Simulation summary

| crystal | symmetry | case | functional | remark | result |
|---|---|---|---|---|---|
| C₁₃H₁₄FNO₂S₂Si | P-1, #2 | - | HSE06 | - | calculated minimum direct energy gap 3.83 eV; bandgap calculated with spin–orbit coupling (SOC) 3.83 eV |
| Bi₂GeO₅(100) [Cmc2₁]/HfSe₃(001) [P2₁/m] heterointerface | - | - | r2SCAN+rVV10 with HSE06 band edges | - | Ev(Bi₂GeO₅) - Ev(HfSe₃) -2.15 eV |
| AlTa₆C₃S₆ | C2/m, #12 | - | r²SCAN | - | λ at the reflectance dip 610 nm; reflectivity at the bottom of the spectral dip 32 % |
| CsLiCeS₃ | P2₁/m, #11 | - | r2SCAN+rVV10 | - | E_f -1.82 eV per atom |
| Sc₃Rh₄In | R-3m, #166 | - | r²SCAN | - | rigidity modulus 69.5 GPa; elastic modulus (E) 182 GPa; Poisson's ratio 0.31; density 8.36 g/cc; incompressibility K 157 GPa; AU 0.03 |
| ordered AgBr₀.₅Cl₀.₅ | Cmmm, #65 | on the lattice of Na2BrCl | PBEsol | doubtful | relative permittivity εr (electronic contribution, averaged over directions) 3.841; mean long-wavelength refractive index 1.960 |
| MnN | F-43m, #216 | double counting: following, bands: pbesol, kelvin: 600 | PBEsol+DMFT at 600 K | - | DMFT magnetic-ion character of the band-edge states (lesser of the two edge values, 0 if there is no gap or a broad band defines it) 0.00 %; average long-lived magnetic moment of the Mn atoms from DMFT 3.10 μ_B |
| Tl₂NpCl₆ | P2₁/c, #14 | - | r2SCAN+rVV10 shifted to the HSE06 gap | - | direct absorption onset at α = 1 μm⁻¹ 3.53 eV; calculated onset energy in excess of the band gap Eg 0.18 eV; direct absorption onset at α = 10 μm⁻¹ 4.99 eV; direct absorption coefficient at 589 nm 0.00 per μm; limiting efficiency of a 0.5-micrometre-thick solar cell based on the direct absorption spectrum 0.7 % |